DFT-PBE gives delta-SnAu a cell volume V of 95.49 Å³ and a number of atoms in the cell of 4.
OFR2 gives CdTe (cadmium telluride) a cell volume V (Z = 4) of 273.8 Å³ and a volume per atom of 34.23 Å³.
CHGNet 0.3.0 (machine-learned potential) gives TiO2 in P6222 a cell volume V of 182.2 Å³ and a number of atoms in the cell of 9.
rVV10 predicts that mullite-type Ga4Bi2O9 has a cell volume V (Z = 2) of 409.2 Å³.